First-principles data

Within r²SCAN+D3(BJ), MgCsSbBr6 (P312) is found to have a unit cell volume (9 atoms) of 349.7 Å³.

In4Co3Au (P3m1) was studied in PET-OMat-S (machine-learned potential), where its unit cell volume equals 149.4 Å³ and its number of atoms in the cell equals 8.

Within MACE-MPA-0 (machine-learned potential), NiPd2SiGe3 (Cm) is found to have a unit cell volume (28 atoms) of 454.5 Å³.

Within r2SCAN meta-GGA, Ag2ZnSiSeS3 (Cm) is found to have a volume of the unit cell (16 atoms) of 344.3 Å³.

Within AM05, WC-type NbN (P-6m2) is found to have a volume of the conventional unit cell of 21.31 Å³ and a number of formula units Z of 1.

Ta2O5 (tantalum pentoxide) (Cm) was studied in r²SCAN+rVV10, where its cell volume equals 534.6 Å³ and its number of atoms in the cell equals 42.

SbBN2 (P-4m2) was studied in DFT (PBEsol), where its volume of the conventional unit cell equals 41.38 Å³ and its number of formula units Z equals 1.

ZnNi3C (Pm-3m) was studied in DFT (PBEsol), where its cell volume equals 51.48 Å³, its number of atoms in the cell equals 5 and its volume per atom equals 10.30 Å³.

Within DFT (PBEsol), Sc2AgSi2 (P4/mbm) is found to have a unit-cell volume of 172.9 Å³ and a number of formula units Z of 2.

Within r2SCAN meta-GGA, BiGe3O8 (Immm) is found to have a cell volume V of 259.9 Å³ and a number of formula units Z of 2.

Within vdW-DF3-opt2, CdSb4Te7 (P-3m1) is found to have a unit cell volume of 380.4 Å³ and a number of formula units Z of 1.

Within r²SCANh, Ca15ScBO48Se15 (P1) is found to have a unit cell volume (80 atoms) of 1110 Å³ and a volume per atom of 13.87 Å³.